Computed values

Within PBEsol+DMFT at 600 K with a fixed double counting, paramagnetic, Nb2 Se9 V1 (P2_1/m, No. 11) (double counting: fixed, bands: pbesol, kelvin: 600) is found to have a DMFT-calculated electronic gap of the paramagnet of 0.0 eV, a DMFT mass renormalization of 1.69, a DMFT electronic specific heat coefficient per formula unit of 13.8 mJ/(mol K²), a largest PM-state long-lived site magnetic moment along one axis calculated with DMFT of 0.86 Bohr magnetons and a maximum instantaneous local moment along a single axis (DMFT) of 1.95 Bohr magnetons.
SrCaLa2Ir (P4/mmm) was studied in r2SCAN meta-GGA, where its absorption cross section per particle volume (C_abs/V) for a small sphere immersed in water, 400 to 700 nm equals 27 μm²/μm³ and its absorption cross section per particle volume (C_abs/V) for a small sphere immersed in water, 700 to 1350 nm equals 6.9 μm²/μm³.
Within r²SCANh, monoclinic TlGaSe2 (structure relaxed with r2SCAN+rVV10) is found to have a calculated smallest direct band-gap energy E_g,dir of 2.10 eV.
Within r²SCAN+rVV10, AlGeS (R-3m) (at 300 K) is found to have a lattice thermal conductivity along the a axis within a single 100 nm grain of 16 W m⁻¹ K⁻¹, an intragranular κ_lat along the b axis (grain size 100 nm) of 16 W m⁻¹ K⁻¹ and a κ_L along c in a single 100 nm grain of 1.1 W m⁻¹ K⁻¹.
Within r2SCAN meta-GGA, As1 Cu1 Ge1 Se1 (R3m, No. 160) (remark: doubtful: two programs disagree under PBEsol; metallic, and in good metals electrons carry most of the heat; the lattice part leaves out scattering by electrons, so may be too high) is found to have a c-axis κ_lat at 300 K of 12.11 W m⁻¹ K⁻¹.
Cu2 Sr1 Zn1 (R-3m, No. 166) was studied in r2SCAN meta-GGA, where its bulk elastic modulus equals 57 GPa.
Within r²SCAN+rVV10, hexagonal carbon (0001) on a trigonal SrGeTeO6 (0001) substrate, coincidence cell 3 (remark: this method failed a lab check: work of separation) is found to have a W_sep of 0.362 J m⁻².
Within r²SCAN+rVV10 with HSE06 band edges, hexagonal YCu5 (10-10) on rhombohedral calcium carbonate (10-14) (remark: this method failed a lab check: a barrier's change between two metals on one substrate) is found to have an electron Schottky barrier of 2.70 eV and a hole Schottky barrier of 4.43 eV.
Al-doped Y2O3 glass (19 cation % Al) was studied in r²SCAN+rVV10 (remark: a learned potential made the glass), where its average BEC of Al equals 2.66 e, its average BEC of O equals -2.32 e and its average BEC of Y equals 3.67 e.
Within r²SCAN+rVV10, Br2 Tc1 (C2/m, No. 12) is found to have a distance to the convex hull of 24 meV per atom, an atomization energy per atom of 3.65 eV atom⁻¹ and a crystal density of 5.30 g/cm^3.
GaS (R-3m) was studied in Pollmann-Büttner model on r²SCAN+rVV10, with the ions' screening, where its binding energy of the direct exciton including lattice screening equals 0.0364 eV and its direct exciton radius including ionic screening equals 24.2 Å.
C1 Ga3 N3 Si1 (Pm, No. 6) was studied in r2SCAN meta-GGA, where its bulk elastic modulus equals 205 GPa.
Mn3 O12 Ra4 Y1 (R-3m, No. 166) was studied in r²SCAN+U, where its average volume per atom equals 14.4 Å³ per atom.
Within r²SCAN+U, Tl3CdNp2O9 (P-3m1) is found to have a magnitude of the Np spin magnetic moment with spin-orbit coupling of 0.99 Bohr magnetons.
CuPtPS2 (Cmc21) was studied in HSE06 + SOC, where its a-axis electrical conductivity per relaxation time σ/τ of the undoped material at 600 K equals 0.0086 ×10¹⁸ per Ω m s, its a-axis electrical conductivity per relaxation time σ/τ of the undoped material at 900 K equals 0.18 ×10¹⁸ per Ω m s, its relaxation-time-normalized electrical conductivity of the undoped crystal parallel to the b axis at 600 K equals 0.0038 ×10¹⁸ per Ω m s, its relaxation-time-normalized electrical conductivity of the undoped crystal parallel to the b axis at 900 K equals 0.076 ×10¹⁸ per Ω m s, its relaxation-time-normalized electrical conductivity of the undoped crystal parallel to the c axis at 600 K equals 0.0039 ×10¹⁸ per Ω m s and its relaxation-time-normalized electrical conductivity of the undoped crystal parallel to the c axis at 900 K equals 0.075 ×10¹⁸ per Ω m s.
Within DFT-LDA, the (100) surface of WAg (Cmme) (6.3 Å film) is found to have a density of states within about 0.2 eV of the Fermi energy of 0.573 states/eV per atom.
Within r²SCAN with HSE06 band edges, the Fe(Mg) defect in Cd1 Hg1 Mg2 S4 (I-42m, No. 121) (growth conditions giving the lowest defect formation energy) (remark: further charges may be stable) is found to have a defect formation energy at the valence band maximum (q = +1) of -1.15 eV, a defect formation energy at the valence band maximum (q = 0) of 0.29 eV and a defect formation energy at the valence band maximum (q = -1) of 3.21 eV.
Within r2SCAN meta-GGA, Ac1 Sb1 (Fm-3m, No. 225) is found to have an average volume per atom of 39.4 Å³ per atom.
interfacial germanium impurity on silicon lattice sites, TiSi(010) on Si(110) (areal density 1.59 × 10¹⁴ cm⁻²) was studied in HSE06 hybrid DFT (remark: the contact is strongly strained; an idealized interface; the same calculation in r2SCAN failed its lab check), where its substitutional impurity energy in the bulk of the silicon, referenced to the principal interfacial site equals 0.10 eV, its relative energy (Si site in the 3rd Si atomic layer vs. main interface site) equals 0.08 eV, its energy at the substitutional site in the second Si atomic layer relative to the main interface site equals 0.08 eV, its ΔE vs. main interface site (Si site, atomic layer 1 of Si) equals 0.00 eV and its energy for Si-site substitution in the TiSi interior with respect to the main interfacial site equals 0.51 eV.
A hole trapped by its own lattice distortion in ilmenite-type MgSiO3 was studied in r2SCAN meta-GGA, where its self-trapping energy equals 0.93 eV, its E_t − E_v equals 2.39 eV, its lattice deformation energy equals 1.46 eV and its hopping barrier equals 0.29 eV.
Within r2SCAN meta-GGA, Au1 F6 Sr1 (P-1, No. 2) (at a temperature of 300 K) is found to have a 100 × F_cubic/F_harmonic at classical thermal displacements of 19, a four-phonon share of heat-carrying phonon scattering in per cent of 13 and a percentage contribution of tunneling to thermal conductivity of 15.
Within r2SCAN meta-GGA, Ca2YZn9 (R-3m) is found to have a bandwidth of hyperbolic dispersion of 0.00 eV and an interband ε_2 averaged over 800–2500 nm of 42.
Within HSE06 hybrid DFT, hole carriers in P14 Sn1 Zn1 (Pnma, No. 62) is found to have a S (600 K, doping 1e+18 cm⁻³) of 698 μV/K, a S (600 K, doping 1e+19 cm⁻³) of 499 μV/K, a S (600 K, doping 1e+20 cm⁻³) of 303 μV/K and a S (600 K, doping 1e+21 cm⁻³) of 117 μV/K.
Within PET-MAD-S 1.6+D3(BJ) (machine-learned potential), beta-InSe (P63/mmc) (-2% uniaxial strain along [0001]) is found to have a frequency of the lowest Γ-point optical mode (negative values denote imaginary frequencies) of 20.21 1/cm.